DFT results

[r2SCAN+rVV10] In5B2N5P2 [R3m, #160]: cell volume V (hexagonal axes) = 601.8 Å³, number of formula units Z = 3, volume per atom = 14.33 Å³
[optB88-vdW] PbZnSe2 [P-6m2]: cell volume V (Z = 2) = 258.0 Å³
[r2SCAN meta-GGA] AuB3 [P-6m2, #187]: cell volume V = 37.73 Å³, number of atoms in the cell = 4
[r2SCAN meta-GGA] Ni2SiO4 [Fd-3m]: cell volume V = 520.2 Å³, number of formula units Z = 8, volume per atom = 9.289 Å³
[GGA-PBEsol] Sr4MgS5 [I4/mmm, #139]: cell volume V = 502.4 Å³, number of formula units Z = 2
[GGA-PBEsol] TaAu4 [I4/mmm, #139]: cell volume V = 170.1 Å³, number of atoms in the cell = 10, volume per atom = 17.01 Å³
[GGA-PBE] ZrSi2N4 [I-42d, #122]: cell volume V = 299.9 Å³, number of atoms in the cell = 28
[r2SCAN meta-GGA] Ca2Ag4Ga5 [Immm, #71]: cell volume V (22 atoms) = 440.9 Å³
[HSE06 hybrid DFT] AuPbAs [P2_13, #198]: cell volume V (Z = 4) = 283.9 Å³
[GGA-PBEsol] beta-Sn3N4 [P6_3/m, #176]: cell volume V (14 atoms) = 232.1 Å³, volume per atom = 16.58 Å³
[r2SCAN meta-GGA] Pb3HfTi2O9 [P4mm, #99] (remark: doubtful: it relaxed to a cell whose proportions differ from the given one's by over 8%): cell volume V (Z = 1) = 199.5 Å³
[PET-MAD-S 1.6 (machine-learned potential)] Sr3SnS4 [Pm-3m, #221]: cell volume V (8 atoms) = 215.4 Å³
[r2SCAN meta-GGA] CuHg2AlS4 [I-4, #82]: cell volume V = 349.0 Å³, number of formula units Z = 2
[HSE06+D3] TiCl2 [P63/mmc]: cell volume V (Z = 2) = 118.0 Å³
[r2SCAN+rVV10] MgNi2Bi [Cmcm, #63]: cell volume V = 283.4 Å³, number of atoms in the cell = 16, volume per atom = 17.71 Å³
[r2SCAN meta-GGA] MgLi2SiS4 [I-42m, #121]: cell volume V = 321.6 Å³, number of atoms in the cell = 16, volume per atom = 20.10 Å³
[HSE06 hybrid DFT] InSnAs [F-43m, #216]: cell volume V (Z = 4) = 345.5 Å³, volume per atom = 28.79 Å³
[r2SCAN meta-GGA] Zn2Ni3TeO8 [R-3m, #166]: cell volume V (hexagonal axes) = 456.5 Å³, number of atoms in the cell = 42
[r2SCAN+rVV10] BaScAlTe4 [I-4]: cell volume V = 510.3 Å³, number of atoms in the cell = 14, volume per atom = 36.45 Å³
[r2SCAN meta-GGA] WTaAl10 [P312, #149]: cell volume V (Z = 1) = 186.0 Å³
[r2SCAN meta-GGA] La5In4 [C2/m, #12]: cell volume V (Z = 2) = 605.2 Å³, volume per atom = 33.62 Å³
[r2SCAN meta-GGA] Li2HgSiO4 [I-42m, #121]: cell volume V = 177.3 Å³, number of formula units Z = 2, volume per atom = 11.08 Å³
[SCAN+rVV10] B2S2O9 [C2, #5]: cell volume V = 268.6 Å³, number of formula units Z = 2, volume per atom = 10.33 Å³
[r2SCAN meta-GGA] B2 ScRh [Pm-3m, #221]: cell volume V (Z = 1) = 33.08 Å³, volume per atom = 16.54 Å³
[GGA-PBE] Cs2Se [P6_3/mmc, #194]: cell volume V (Z = 2) = 261.7 Å³
[GGA-PBE] Ti8AlVC3N3 [P3m1]: cell volume V = 185.8 Å³, number of formula units Z = 1
[r2SCAN meta-GGA] Pr4As3 [I-43d]: cell volume V = 753.2 Å³, number of formula units Z = 4
[r2SCAN+rVV10] C14H12N4 [P-1, #2]: cell volume V = 570.6 Å³, number of atoms in the cell = 60
[r2SCAN meta-GGA] V2ReOs2Al [P-3m1, #164]: cell volume V (12 atoms) = 163.1 Å³, volume per atom = 13.59 Å³
[GGA-PBEsol] BiTaO4 [Cmmm, #65]: cell volume V = 169.2 Å³, number of atoms in the cell = 12
[WC] LiAl2BiO6 [R3, #146]: cell volume V (hexagonal axes) = 305.1 Å³, number of atoms in the cell = 30
[r2SCAN meta-GGA] WMoN2 [Pnnm, #58] (remark: doubtful: the cells may differ in a second way, such as a distortion that only some of them made, so their differences needn't come from the stated change): cell volume V = 80.00 Å³, number of atoms in the cell = 8, volume per atom = 10.00 Å³